DFT results

When a substitutional molybdenum impurity at the niobium site in Zr$_{3}$NbC$_{2}$N$_{2}$ (R$\bar{3}$m) (1 out of 4) is calculated with GGA-PBEsol, the density of states within about 0.4 eV of the Fermi energy is 0.310 states/eV per atom.
When a (110) slab of Ca$_{4}$MgCo (F$\bar{4}$3m) (non-spin-polarized) is calculated with GGA-PBEsol, the surface energy is 0.67 J m⁻².
We ran r²SCAN on TaAsO$_{4}$ (Pnna) and found that its zz component of the Ta electric-field-gradient tensor in its principal axis system is 44.3 ×10²¹ V/m², its asymmetry parameter of the electric field gradient at Ta is 0.29, its Ta NQCC (absolute value) is 3398 MHz, its highest-frequency Ta NQR line is 722 MHz, its zz component of the As electric-field-gradient tensor in its principal axis system is -26.9 ×10²¹ V/m² and its asymmetry parameter of the electric field gradient at As is 0.78.
We ran r²SCAN on SrAuSn (P4/nmm) (lattice fixed to that of SrRhSn) (remark: doubtful: the average over energy may be far from the value at the Fermi level itself, and can even change the other way) and found that its density of states within about 0.2 eV of the Fermi energy is 0.597 states/eV per atom.
We ran r²SCAN+rVV10 on P4mm BaTiO3(210) on P3121 Te(10-10) and found that its closest atomic contact across the interface is 2.07 angstrom.
We ran HSE12s on Zr$_{2}$Sn$_{3}$S$_{4}$Se$_{6}$ (P3m1) and found that its calculated E$_{g}$^dir is 1.617 eV.
When Li6S2Se (I4/mmm) (-1.5% biaxial strain in the (001) plane) is calculated with r²SCAN, the lowest optical-branch frequency at the BZ center (negative for an imaginary mode) is 123.7 cm^-1, the mean electronic dielectric constant ε$_{∞}$ is 3.779, the orientationally averaged refractive index in the long-wavelength limit is 1.944 and the refractive index difference n$_{e}$ − n$_{o}$ is 0.006.
We ran r²SCAN+rVV10, against HSE06's band edges on interstitial nickel in Ag$_{2}$SnTe$_{2}$S (Cmc2$_{1}$) and found that its donor ionisation energy (E$_{C}$ − E$_{D}$) is 0.19 eV and its ionization energy of the deepest defect level, measured from the nearer band edge is 0.19 eV.